TiNb3Co4Cu2 (space group Amm2) by PBEsol => unit-cell volume (Z = 2) 268.3 Å³
WReAl (space group P4/nmm) by r2SCAN => unit cell volume (Z = 2) 89.22 Å³
Sc2Ni2Sn (space group P4/mbm) by r2SCAN+rVV10 => unit cell volume 166.5 Å³, number of atoms in the cell 10, volume per atom 16.65 Å³
ordered Ba0.375Sr0.125Ca0.5 (space group I4/mmm) by r2SCAN => cell volume (16 atoms) 850.7 Å³
GdAuGa2 (space group Cmcm) by r2SCAN => unit cell volume 309.9 Å³, number of atoms in the cell 16, volume per atom 19.37 Å³
hafnium disulphide (space group P42/nmc) by PBEsol => unit cell volume (6 atoms) 118.5 Å³, volume per atom 19.76 Å³
inverse perovskite Sr3SnO by r2SCAN => cell volume V (Z = 1) 136.3 Å³
CuGaO2 (space group P3m1) by PBE+U => cell volume V 49.72 Å³, number of atoms in the cell 4, volume per atom 12.43 Å³
Ir2CuAl4 (space group R-3m) by PET-OMAD-S (machine-learned potential) => conventional cell volume (hexagonal axes) 305.6 Å³, number of atoms in the cell 21
Cr5O4F8 (space group Cm) by r2SCAN+U => cell volume V (Z = 2) 367.9 Å³
body-centered cubic titanium by PET-MAD-S 1.6 (machine-learned potential) => volume of the conventional unit cell 34.64 Å³, number of atoms in the cell 2
LaB3O6 (space group Pca21) by r2SCAN => cell volume V (40 atoms) 357.6 Å³, volume per atom 8.940 Å³
AgCu (space group P4/mmm) by EAM (force field) => conventional cell volume 148.3 Å³, number of formula units Z 5
Y3GaO6 (space group R-3) by r2SCAN+rVV10 => cell volume (hexagonal axes, Z = 6) 801.0 Å³
La4Pt2In5 (space group P2/m) by r2SCAN => unit-cell volume (Z = 1) 303.9 Å³
LaPtIn (space group P-62m) by r2SCAN+rVV10 => unit cell volume (Z = 3) 212.8 Å³
Cu2TeBr2 (space group Pmmm) by LDA => cell volume (Z = 1) 136.4 Å³, volume per atom 27.29 Å³
SrPdPtGe2 (space group I-4m2) by r2SCAN => volume of the conventional unit cell 199.9 Å³, number of atoms in the cell 10, volume per atom 19.99 Å³
Sr3CaTi4O12 (space group C2) by r2SCAN+rVV10 => volume of the unit cell 466.4 Å³, number of formula units Z 2, volume per atom 11.66 Å³
Sr2Ni3PtSb4 (space group P-4m2) by r2SCAN => unit cell volume 212.7 Å³, number of formula units Z 1, volume per atom 21.27 Å³
Th2CN (space group P4/mmm) by r2SCAN => unit cell volume (Z = 1) 73.56 Å³
cubic trisodium bismuthide by PBE => unit-cell volume (Z = 4) 469.0 Å³, volume per atom 29.31 Å³
cubic trimagnesium diphosphide by r2SCAN => cell volume 1733 Å³, number of formula units Z 16
TaSbO5 (space group Pmc21) by MACE-MPA-0+D3(BJ) (machine-learned potential) (remark: doubtful) => unit cell volume 196.9 Å³, number of formula units Z 2
In3GaN4 (space group P3m1) by PBEsol => cell volume 231.4 Å³, number of formula units Z 2
chalcopyrite-type zinc silicon diphosphide by r2SCAN => cell volume V 302.4 Å³, number of formula units Z 4
NbVW2 (space group Cm) by SevenNet-l3i5 (machine-learned potential) => cell volume 510.2 Å³, number of atoms in the cell 32, volume per atom 15.94 Å³
InGa2As2Sb (space group P3m1) by r2SCAN+rVV10 => cell volume V (Z = 1) 158.8 Å³
manganese ditelluride (space group R-3m) by SCAN+rVV10 => unit cell volume (hexagonal axes) 473.3 Å³, number of atoms in the cell 18
HoFe2Si2 (space group I4/mmm) by r2SCAN => cell volume V (10 atoms) 153.9 Å³, volume per atom 15.39 Å³
TlPtF3 (space group Pm-3m) by r2SCAN => cell volume V 81.53 Å³, number of atoms in the cell 5
cubic rubidium lead tribromide by r2SCAN+rVV10 => conventional cell volume 202.2 Å³, number of formula units Z 1, volume per atom 40.45 Å³